Computed values

tetragonal SnO₂ (100)/tetragonal K₂PtCl₄ (111) stack
functional: r²SCAN+rVV10 with HSE06 band edges
Ev(SnO₂) - Ev(K₂PtCl₄): -2.14 eV
Ec(SnO₂) - Ec(K₂PtCl₄): -2.35 eV

triclinic HfZrO₄ (001) [baddeleyite (001)]/orthorhombic Bi₂TeO₆ (010) stack
functional: r²SCAN+rVV10 with HSE06 band edges
Ev(HfZrO₄) - Ev(Bi₂TeO₆): -0.43 eV
Ec(HfZrO₄) - Ec(Bi₂TeO₆): 1.97 eV

monoclinic PrNbO₄ (010)/tetragonal Ga₂AsP (100) [zincblende (110)] stack
functional: r²SCAN+rVV10 with HSE06 band edges
remark: 4f levels left out
Ev(PrNbO₄) - Ev(Ga₂AsP): -3.70 eV
Ec(PrNbO₄) - Ec(Ga₂AsP): -0.226 eV

cubic KMgF₃ (100)/tetragonal ZrO₂ (001) stack
functional: r²SCAN+rVV10 with HSE06 band edges
Ev(KMgF₃) - Ev(ZrO₂): -2.04 eV
Ec(KMgF₃) - Ec(ZrO₂): 2.07 eV

cubic SiGe (110)/cubic AlAs (110) stack
functional: HSE
remark: not checked against measurements
Ev(SiGe) - Ev(AlAs): 0.88 eV
Ec(SiGe) - Ec(AlAs): -0.07 eV

R-3m LaCuO2(01-12) on P63/mmc MoTe2(0001)
functional: r²SCAN+rVV10 with HSE06 band edges
Ev(LaCuO₂) - Ev(MoTe₂): -0.593 eV
Ec(LaCuO₂) - Ec(MoTe₂): 2.02 eV

trigonal Li₂CeN₂ (0001)/hexagonal MoTe₂ (0001) stack
functional: r²SCAN+rVV10 with HSE06 band edges
Ev(Li₂CeN₂) - Ev(MoTe₂): 0.450 eV
Ec(Li₂CeN₂) - Ec(MoTe₂): 1.92 eV

cubic PbS (100)/orthorhombic SrZrO₃ (010) stack
functional: r²SCAN+rVV10 with HSE06 band edges
Ev(PbS) - Ev(SrZrO₃): 2.91 eV
Ec(PbS) - Ec(SrZrO₃): -1.95 eV